formula  symmetry  theory  computed smallest direct gap including spin–orbit coupling (SOC) [eV]
Li2LaBiSe4  P2/m  r2SCAN+rVV10  1.67
monoclinic Cu2Al2Te3S  C2, #5  r2SCAN+rVV10  1.35
OsBe3  I4/mmm  r2SCAN  1.20
monoclinic KCuHgS2  P2/c, #13  r2SCAN+rVV10  2.13
half-Heusler LiAlSn  -  r2SCAN  1.39
monoclinic CaAc4S7  Cm, #8  r2SCAN+rVV10  2.05
LiMgSbO4  Imma  r2SCAN  3.53
tetragonal Cs2TeI2Br4  I4/mmm, #139  r2SCAN+rVV10  1.89
rhombohedral AcPdI  R-3m, #166  r2SCAN+rVV10  0.57
tetragonal K2NaHTe  P4/mmm, #123  r2SCAN+rVV10  2.69
monoclinic Tl2PbHfSe4  C2/c, #15  r2SCAN+rVV10  1.48
monoclinic Tl2Pb2Se3  C2/m, #12  r2SCAN+rVV10  0.63